DFT results

formula  space group  experiment  functional  result
KF  Pm-3m  KF (Fm-3m): electronic permittivity = 1.86 (low temperature), refractive index = 1.36 (mean index)  r²SCAN  electronic permittivity 2.11; ionic permittivity 6.10; refractive index 1.45; birefringence 0.000; reflectance below the gap 0.034; electronic polarisability 2.07 Å³ per formula unit
BaSiB₂O₆  R-3  -  r2SCAN shifted to the HSE06 gap  refractive index at 589 nm (across c) 1.73; refractive index at 589 nm (along c) 1.69
Ag₆GeF₁₂  R-3  -  r²SCAN  bulk modulus 62 GPa
K₃SbO₄  P-1  -  r2SCAN+rVV10  magnetic moment 0.00 μB/atom